Crystal & Space group & Functional & Spin-only magnetisation [T] \\
\hline
Ni2Ru & C2/m & r²SCAN with spin–orbit coupling & 0.44 \\
NbCo7 & Fm-3m & r²SCAN with spin–orbit coupling & 1.22 \\
K3Cr(O2)4 & I-42m & r²SCAN with spin–orbit coupling & 0.07 \\
Pd7Pt4Cu & P-3m1 & r²SCAN with spin–orbit coupling & 0.18 \\
Mg2Co3Sn & R-3m & r²SCAN with spin–orbit coupling & 0.61 \\
Ce2Co15Ga2 & R-3m & r²SCAN with spin–orbit coupling & 1.05 \\
Cu6FeGeSe8 & F-43m & r²SCAN with spin–orbit coupling & 0.10 \\
VCo5 & Cmmm & r²SCAN with spin–orbit coupling & 1.12 \\
Cr3CoNi12 & P4/mmm & r²SCAN with spin–orbit coupling & 0.91 \\
CoCrN2 & I-42d & r²SCAN with spin–orbit coupling & 0.28 \\
VCo2Ir & P4/mmm & r²SCAN with spin–orbit coupling & 0.42 \\
NiPt5Cu6 & Immm & r²SCAN with spin–orbit coupling & 0.09 \\
VFe2Rh5 & Pbam & r²SCAN with spin–orbit coupling & 0.96 \\
RhPt5 & Cmmm & r²SCAN with spin–orbit coupling & 0.38 \\
CoPt9Ga2 & P4/mmm & r²SCAN with spin–orbit coupling & 0.24 \\
VCo3 & Pm-3m & r²SCAN with spin–orbit coupling & 0.50 \\